compound, symmetry, system, lab value, method, remark, result
tetragonal VLaO4, No. 141, chromium replacing vanadium, -, r2SCAN with HSE06 band edges, -, transition level above valence band (+1/0) 2.87 eV; transition level below conduction band (+1/0) 1.72 eV; transition level above valence band (0/-1) 3.41 eV; transition level below conduction band (0/-1) 1.17 eV
BiSiSe3, No. 148, hydrogen interstitial, -, r2SCAN+rVV10 with HSE06 band edges, -, transition level above valence band (+1/-1) 0.54 eV; transition level below conduction band (+1/-1) 0.76 eV
h-InYO3, -, "oxygen vacancy, site 6c at 0.31 0 0.1", -, DFT-HSE06, further charges may be stable, transition level above valence band (+2/+1) 2.86 eV; transition level below conduction band (+2/+1) 0.73 eV; transition level above valence band (+1/0) 2.90 eV; transition level below conduction band (+1/0) 0.69 eV
Y2MoO12Se3, No. 2, vanadium replacing molybdenum, -, r2SCAN with HSE06 band edges, -, transition level above valence band (0/-1) 1.27 eV; transition level below conduction band (0/-1) 2.92 eV
InSb-I, -, zinc replacing indium, "InSb (F-43m): defect level above the valence band 8 meV (for Zn, acceptor), defect level above the valence band 9.1 meV (for Zn, acceptor, In site, far-infrared absorption)", DFT-HSE06, -, transition level above valence band (0/-1) 0.02 eV; transition level below conduction band (0/-1) 0.35 eV
silver magnesium aluminum selenide AgMg2AlSe4, No. 121, silver antisite on the magnesium site, -, DFT-HSE06, -, transition level above valence band (+1/0) 0.03 eV; transition level below conduction band (+1/0) 2.88 eV; transition level above valence band (0/-1) 0.71 eV; transition level below conduction band (0/-1) 2.19 eV
strontium copper scandium sulfide SrCuScS3, No. 63, "sulfur vacancy, site 8f at 0 0.37 0.56", -, DD-RSH-CAM, further charges may be stable, transition level above valence band (+2/+1) 1.33 eV; transition level below conduction band (+2/+1) 1.06 eV; transition level above valence band (+1/0) 1.65 eV; transition level below conduction band (+1/0) 0.75 eV
platinum sulfide PtS2, No. 166, nitrogen replacing sulfur, -, r2SCAN+rVV10 with HSE06 band edges, -, transition level above valence band (0/-1) 1.38 eV; transition level below conduction band (0/-1) 0.38 eV
KY3F10, Fm-3m, "O on F's site, site 32f at 0.39 0.39 0.39", -, DFT-HSE06, -, transition level above valence band (0/-1) 3.57 eV; transition level below conduction band (0/-1) 5.59 eV
α-Al2O3, No. 167, pair made of magnesium replacing aluminum and an aluminum vacancy, -, DFT-HSE06, Mg_Al–v_Al(0) can rearrange into a lower defect; Mg_Al–v_Al can rearrange into a lower defect, transition level above valence band (0/-1) 1.52 eV; transition level below conduction band (0/-1) 6.58 eV
monoclinic HfO2, No. 14, pair made of fluorine replacing oxygen and a hydrogen interstitial, -, PBE0, -, transition level above valence band (+2/0) 4.15 eV; transition level above valence band (0/-2) 5.92 eV
monoclinic As2Se3, -, "tin replacing arsenic, site 4e at 0.37 0.2 0.76", -, r2SCAN+rVV10 with HSE06 band edges, -, transition level above valence band (+1/0) 0.60 eV; transition level below conduction band (+1/0) 1.40 eV; transition level above valence band (0/-1) 0.78 eV; transition level below conduction band (0/-1) 1.22 eV
AgGaSiS4, I-4, Ni on Ga's site, -, r2SCAN with HSE06 band edges, further charges may be stable, transition level above valence band (+1/0) 0.44 eV; transition level below conduction band (+1/0) 3.12 eV; transition level above valence band (0/-1) 1.28 eV; transition level below conduction band (0/-1) 2.27 eV; transition level above valence band (-1/-2) 3.01 eV; transition level below conduction band (-1/-2) 0.54 eV
CsLiHgTe2, I-4m2, Li on Hg's site, -, r2SCAN+rVV10 with HSE06 band edges, further charges may be stable, transition level above valence band (+1/-1) 0.05 eV; transition level below conduction band (+1/-1) 1.45 eV
Mg2TiO4, P4122, Mg on Ti's site, -, DFT-HSE06, further charges may be stable, transition level above valence band (0/-2) 1.67 eV; transition level below conduction band (0/-2) 3.56 eV
molybdenum telluride MoTe2, No. 187, "tellurium antisite on the molybdenum site, site 2h at 1/3 2/3 0.32", -, r2SCAN+rVV10 with HSE06 band edges, -, transition level above valence band (+1/0) 0.41 eV; transition level below conduction band (+1/0) 0.87 eV; transition level above valence band (0/-1) 0.66 eV; transition level below conduction band (0/-1) 0.62 eV; transition level above valence band (-1/-2) 1.17 eV; transition level below conduction band (-1/-2) 0.10 eV
magnesium aluminum titanium oxide MgAl2TiO6, No. 146, titanium vacancy, -, r2SCAN with HSE06 band edges, -, transition level above valence band (-3/-4) 3.39 eV; transition level below conduction band (-3/-4) 1.85 eV
Ba2TiOF6, Cc, "Ba vacancy, site 4a at 0 0.12 0", -, r2SCAN with HSE06 band edges, further charges may be stable, transition level above valence band (+2/+1) 0.75 eV; transition level below conduction band (+2/+1) 5.11 eV; transition level above valence band (-1/-2) 2.42 eV; transition level below conduction band (-1/-2) 3.44 eV
GeSe2O6, No. 205, sulfur replacing oxygen, -, DFT-HSE06, further charges may be stable, transition level above valence band (+4/+2) 1.24 eV; transition level below conduction band (+4/+2) 3.86 eV; transition level above valence band (+2/0) 1.32 eV; transition level below conduction band (+2/0) 3.77 eV; transition level above valence band (0/-1) 4.81 eV; transition level below conduction band (0/-1) 0.28 eV
spinel ZnY2Se4, -, yttrium vacancy, -, r2SCAN+rVV10 with HSE06 band edges, further charges may be stable, transition level above valence band (+3/+1) 0.20 eV; transition level below conduction band (+3/+1) 0.86 eV
lutetium niobium oxide LuNbO4, No. 13, cobalt replacing niobium, -, r2SCAN with HSE06 band edges, further charges may be stable, transition level above valence band (+1/0) 1.05 eV; transition level below conduction band (+1/0) 3.92 eV; transition level above valence band (0/-1) 1.71 eV; transition level below conduction band (0/-1) 3.27 eV; transition level above valence band (-1/-2) 2.41 eV; transition level below conduction band (-1/-2) 2.56 eV
copper gold selenide CuAuSe4, No. 11, "fluorine replacing selenium, site 2e at 0.65 0.25 0.07", -, r2SCAN with HSE06 band edges, -, transition level above valence band (+1/0) 0.47 eV; transition level below conduction band (+1/0) 0.02 eV
calcium titanium oxide Ca2TiO4, No. 62, calcium self-interstitial, -, DFT-HSE06, further charges may be stable, transition level above valence band (+2/+1) 4.38 eV; transition level below conduction band (+2/+1) 1.45 eV; transition level above valence band (+1/0) 5.56 eV; transition level below conduction band (+1/0) 0.27 eV
olivine-type Mg2SiS4, Pnma, interstitial S, -, DFT-HSE06, further charges may be stable, transition level above valence band (+2/0) 0.64 eV; transition level below conduction band (+2/0) 3.39 eV; transition level above valence band (0/-2) 3.12 eV; transition level below conduction band (0/-2) 0.90 eV